formula & space group & system & theory & remark & result & experimental value \\
\hline
LiNi2IO6 & #146 & - & DFT (r2SCAN) & - & average volume per atom 10 Å^3/atom & - \\
4H-zinc sulfide & - & - & DFT (r2SCAN) & - & thermal expansion coefficient along the a axis at 300 K 7.4 ppm/°C; thermal expansion coefficient along the b axis at 300 K 7.4 ppm/°C; coefficient of thermal expansion (CTE) in the c direction at 300 K 6.9 ppm/°C & ZnS (hexagonal, P63mc): linear thermal expansion coefficient = 6.5 10⁻⁶/K (in the basal plane), linear thermal expansion coefficient = 4.6 10⁻⁶/K (along c) \\
CdCl2-type CdBr2 & R-3m & holes & HSE06 + spin-orbit coupling & - & highest power factor normalised by the relaxation time at 300 K 50 ×10¹⁰ W/(m K² s); highest power factor normalised by the relaxation time at 600 K 78 ×10¹⁰ W/(m K² s); highest power factor normalised by the relaxation time at 900 K 86 ×10¹⁰ W/(m K² s) & - \\
CaMg2PAs & #156 & - & DFT (r2SCAN) & - & c13 27.83 GPa; c33 102.3 GPa; c44 46.69 GPa; isotropic Poisson ratio (VRH) 0.203; longitudinal wave velocity of the polycrystalline aggregate 6.351 km/s; transverse acoustic velocity vT in polycrystalline form 3.876 km/s & - \\
In2Zr3TiS8 & R-3m & double counting: fixed, bands: pbesol, kelvin: 600 & PBEsol+DMFT at 600 K with a fixed double counting, paramagnetic & - & DMFT gap in the paramagnetic phase 0.0 eV; mass enhancement m*/m from DFT+DMFT 1.40; γ per formula unit (DMFT) 23.9 mJ/(mol K²); largest long-lived local moment along one axis in paramagnetic DMFT 0.60 μ_B; largest DMFT instantaneous local moment m_inst along the spin quantisation axis 1.58 μ_B & - \\
A15 Mo3Ge & Pm-3n & Ni substituting for Ge, 1 in 8 & hybrid DFT (HSE06) & - & electronic DOS in a window of about ±0.4 eV centered on the Fermi energy 0.396 states/eV per atom & - \\
PrSmCl3 & C2/m & - & r2SCAN+rVV10 & 4f levels left out & E_above_hull 1 meV atom⁻¹; ρ 4.69 g/cm^3 & - \\
Fe2Co & I4/mmm & (101) surface & DFT (r2SCAN) & - & work function 4.0 eV & - \\
Sc2SnSb & R-3m & on the lattice of Sc2SnAs & SevenNet-0 (machine-learned potential) & - & lowest zone-center optical phonon frequency (negative if imaginary) 116.9 cm^-1 & - \\
RbHgBiBrCl5 & P1 & - & DFT-PBEsol & - & formation energy -1.1 eV/atom & - \\
Tl2AtBr & #166 & - & r2SCAN shifted to the HSE06 gap + spin-orbit coupling & - & calculated onset–gap separation (E_onset − E_gap) 0.18 eV; photon energy hν at the 10 per micron onset of direct absorption 2.43 eV; direct-transition absorption coefficient α(589 nm) 4.4 per μm; photovoltaic efficiency limit of a 0.5 μm film from direct optical transitions 25.3 % & - \\
strontium hydroxide & #62 & - & DFT (r2SCAN) & - & average volume per atom 12 Å^3/atom & - \\